DFT results

1. Zn3CaO4 in Amm2, no. 38: r2SCAN+SOC Seebeck tensor component Saa at 900 K without doping -700 μV/K, undoped b-axis Seebeck coefficient at 900 K -829 μV/K, c-axis Seebeck coefficient αc (undoped, T = 900 K) -783 μV/K
2. Mo2Er2C3 in C2/m, no. 12: r2SCAN+SOC (remark: The undoped crystal's own electrons and holes change the coefficient by 10 μV/K or more up to 10²¹ per cm³ at 300 K, up to 10²¹ at 600 K and up to 10²¹ at 900 K, and the second set's often at heavier doping and lower temperature too. Those values, of which some even have their sign reversed, hang on the overlap, and on giving electrons and holes the same relaxation time. r2SCAN can close a real gap) thermoelectric power of the undoped crystal along its least conducting principal axis at room temperature -25 μV/K, thermoelectric power of the undoped crystal along its least conducting principal axis at 600 K -37 μV/K, thermoelectric power of the undoped crystal along its least conducting principal axis at 900 K -39 μV/K
3. BiAgSCl2 in Cmcm, no. 63: r2SCAN+SOC (remark: The undoped crystal's own electrons and holes change the coefficient by 10 μV/K or more up to 10¹⁹ per cm³ at 900 K, and the second set's often at heavier doping and lower temperature too. Those values hang on the gap, and on giving electrons and holes the same relaxation time. r2SCAN usually makes a gap too narrow. HSE06 gives these bands a gap of 1.55 eV) Seebeck tensor component Saa at 600 K without doping -757 μV/K, Seebeck tensor component Saa at 900 K without doping -535 μV/K, undoped b-axis Seebeck coefficient at 600 K 765 μV/K, undoped b-axis Seebeck coefficient at 900 K 529 μV/K, c-axis Seebeck coefficient αc (undoped, T = 600 K) 75 μV/K, c-axis Seebeck coefficient αc (undoped, T = 900 K) 168 μV/K
4. CuS2F in C2221, no. 20: HSE06+SOC Seebeck tensor component Saa at room temperature without doping -9 μV/K, Seebeck tensor component Saa at 600 K without doping -15 μV/K, Seebeck tensor component Saa at 900 K without doping -22 μV/K, undoped b-axis Seebeck coefficient at room temperature 10 μV/K, undoped b-axis Seebeck coefficient at 600 K 19 μV/K, undoped b-axis Seebeck coefficient at 900 K 26 μV/K
5. CaTiN2 in Pmmn: r2SCAN+SOC (remark: The undoped crystal's own electrons and holes change the coefficient by 10 μV/K or more up to 10¹⁸ per cm³ at 900 K, and the second set's often at heavier doping and lower temperature too. Those values hang on the gap, and on giving electrons and holes the same relaxation time. r2SCAN usually makes a gap too narrow. HSE06 gives these bands a gap of 1.84 eV) Seebeck tensor component Saa at 600 K without doping -376 μV/K, Seebeck tensor component Saa at 900 K without doping -221 μV/K, undoped b-axis Seebeck coefficient at 600 K -301 μV/K, undoped b-axis Seebeck coefficient at 900 K -188 μV/K, c-axis Seebeck coefficient αc (undoped, T = 600 K) 1097 μV/K, c-axis Seebeck coefficient αc (undoped, T = 900 K) 828 μV/K
6. SnSrBa in Pnma, no. 62: HSE06+SOC c-axis Seebeck coefficient αc (undoped, T = 300 K) -399 μV/K, c-axis Seebeck coefficient αc (undoped, T = 600 K) -236 μV/K, c-axis Seebeck coefficient αc (undoped, T = 900 K) -186 μV/K
7. ZrP2Se6 in R3, no. 146: r2SCAN+SOC intrinsic thermopower at 900 K 44 μV/K
8. BiCaO3 in P21/c, no. 14: HSE06+SOC intrinsic thermopower at 900 K -243 μV/K
9. Cu2CdSnSe2S2 in Fmm2: r2SCAN+SOC (remark: The undoped crystal's own electrons and holes change the coefficient by 10 μV/K or more up to 10¹⁸ per cm³ at 300 K, up to 10¹⁹ at 600 K and up to 10²⁰ at 900 K, and the second set's often at heavier doping and lower temperature too. Those values, of which some even have their sign reversed, hang on the gap, and on giving electrons and holes the same relaxation time. r2SCAN usually makes a gap too narrow. HSE06 gives these bands a gap of 0.82 eV) Seebeck tensor component Saa at room temperature without doping -272 μV/K, Seebeck tensor component Saa at 600 K without doping -128 μV/K, Seebeck tensor component Saa at 900 K without doping -86 μV/K, undoped b-axis Seebeck coefficient at room temperature -190 μV/K, undoped b-axis Seebeck coefficient at 600 K -83 μV/K, undoped b-axis Seebeck coefficient at 900 K -51 μV/K
10. alpha-germanium monosulfide: HSE06+SOC Seebeck tensor component Saa at 900 K without doping -414 μV/K, undoped b-axis Seebeck coefficient at 900 K -282 μV/K, c-axis Seebeck coefficient αc (undoped, T = 900 K) -595 μV/K
11. AlBiS3 in P21/c, no. 14: r2SCAN+SOC intrinsic Seebeck coefficient along the direction of highest electrical conductivity at 900 K 500 μV/K
12. Sc4GeTe4 in C2/m: HSE06+SOC intrinsic Seebeck coefficient along the direction of highest electrical conductivity at room temperature -23 μV/K, intrinsic Seebeck coefficient along the direction of highest electrical conductivity at 600 K -35 μV/K, intrinsic Seebeck coefficient along the direction of highest electrical conductivity at 900 K -38 μV/K, undoped Seebeck coefficient along the second-best conducting direction at room temperature -26 μV/K, undoped Seebeck coefficient along the second-best conducting direction at 600 K -39 μV/K, undoped Seebeck coefficient along the second-best conducting direction at 900 K -45 μV/K